First-principles data

[HSE06] barium titanium sulfide [C2/m, no. 12]: ΔE_f = -1.87 eV atom⁻¹
[r2SCAN] Ni3Rh3S8 [R-3m, no. 166]: N(E_F) = 0.50 per eV per atom
[r2SCAN] Sr3Ga4O9(01-15) [R32, no. 155] (remark: perhaps lowered by a distortion): γ_surf = 0.78 J/m²
[r2SCAN] CaRhAs [P213, no. 198]: electric field gradient V_zz at Ca = 1.06 ×10²¹ V/m², η_Q(Ca) = 0.00, magnitude of the Ca quadrupole coupling constant = 1.05 MHz, frequency of the uppermost Ca NQR line = 0.224 MHz, electric field gradient V_zz at Rh = 2.97 ×10²¹ V/m², η_Q(Rh) = 0.00
[r2SCAN] SrMgBe2F8 [C2/m]: electron m* (∥ b) = 0.57 m₀, CB effective mass m_e* at 8° from the a* direction = 0.61 m₀, m_e* at 8° from c = 0.70 m₀
[r2SCANh] Ti15WO32 [Fmmm, no. 69], ISPIN = 1: theoretical energy band gap = 0.50 eV
[r2SCAN] Rb2Ti(IO3)6 [R-3], at 600 K: frequency at which the normalised accumulated lattice thermal conductivity for 100 nm crystallites reaches 50% = 39 1/cm, frequency at which the normalised accumulated lattice thermal conductivity for 100 nm crystallites reaches 90% = 319 1/cm
[PBEsol] KMgBi [P4/nmm], neutral K vacancy, 24-atom cell (remark: doubtful): total spin magnetic moment of the cell = 0.156 Bohr magnetons, maximum local spin moment = 0.011 Bohr magnetons
[r2SCAN with HSE06 band edges] T-yttrium tantalate, Ti incorporated on the Ta sublattice (remark: further charges may be stable): number of unpaired spins in charge state +1 = 0.00, number of unpaired spins in charge state -1 = 0.00, number of unpaired spins in charge state -2 = 1
[r2SCAN with spin–orbit coupling] YTeO3(NO3) [Cmce, no. 64], mobile holes (h⁺): max. power factor/τ (T = 300 K) = 5.3 ×10¹⁰ W/(m K² s), max. power factor/τ (T = 600 K) = 7.4 ×10¹⁰ W/(m K² s), max. power factor/τ (T = 900 K) = 7.9 ×10¹⁰ W/(m K² s)
[PBEsol] SnB2TiO6 [R-3, no. 148]: wavenumber of the lowest-lying optical phonon at the Brillouin zone centre (negative if imaginary) = -31.27 1/cm, average ε_∞ = 5.896, direction-averaged n(0) = 2.428, extraordinary minus ordinary refractive index = -0.066
[HSE06] Ag2HgSiSe3S [Pmn21, no. 31]: volume = 25.2 Å^3/atom
[r2SCAN] CaLa12Ni6 [Im-3, no. 204]: PDOS(E_F) of calcium 3d orbitals per eV per atom of Ca = 0.86, PDOS(E_F) of lanthanum 5d orbitals per eV per atom of La = 1.44, PDOS(E_F) of lanthanum 4f orbitals per eV per atom of La = 0.13, PDOS(E_F) of nickel 3d orbitals per eV per atom of Ni = 0.34
[r2SCAN+rVV10 shifted to the HSE06 gap] GdHICl [P-3m1, no. 164]: direct absorption onset at α = 1 μm⁻¹ = 4.33 eV, theoretical blueshift of the absorption onset from the bandgap = 0.04 eV, direct absorption onset at α = 10 μm⁻¹ = 4.93 eV, α_dir(589 nm) = 0.00 per μm, limiting efficiency of a 0.5-micrometre-thick solar cell based on the direct absorption spectrum = 0.0 %
[HSE06] zirconium silicate [I41/amd, no. 141], F–Y defect pair (F_O–Y_Zr) (remark: shallow levels aren't counted): max. stable charge state = 1 e
[r2SCAN] MoPt2 [Immm, no. 71], Pt 4f core level, reference: platinum, in space group 225: BE relative to E_F = 72.01 eV, core-level shift = 0.94 eV, initial-state contribution to the core-level shift = 0.51 eV, BE shift due to core-hole screening = 0.42 eV
[optB88-vdW] C20H28Br2O4 [P21/c, no. 14], pressurized to 4 GPa (remark: doubtful): electron band mass = 4.66 m₀
[PBEsol+DMFT] CrIr [P4/mmm, no. 123]: largest lasting magnetic moment of any d shell in the paramagnetic regime = 0.577 Bohr magnetons, largest instantaneous d-electron local moment = 2.127 Bohr magnetons, mass enhancement m*/m = 1.476
[r2SCAN+D3(BJ)] ZrSn2S4Se2 [Cm, no. 8], -0.75% biaxial strain parallel to (010): wavenumber of the lowest-lying optical phonon at the Brillouin zone centre (negative if imaginary) = 41.12 1/cm
[rVV10] Ge2In2Te5 [P-3m1]: wavenumber of the lowest-lying optical phonon at the Brillouin zone centre (negative if imaginary) = 26.27 1/cm
[r2SCAN] TmPdGa [Pnma]: N(E_F) = 0.51 per eV per atom
[r2SCAN] CeUO5 [C2/c, no. 15]: volume = 16.1 Å^3/atom
[r2SCAN] Al(SeO4)F [C2/c]: Bader partial charge averaged over Al sites = 2.63 e, Bader partial charge averaged over Se sites = 3.09 e, Bader partial charge averaged over O sites = -1.21 e, Bader partial charge averaged over F sites = -0.89 e
[LAK] ScInN2 [Pmmm] (remark: doubtful: it includes the strain energy of another functional's geometry): ΔE_f = -1.01 eV atom⁻¹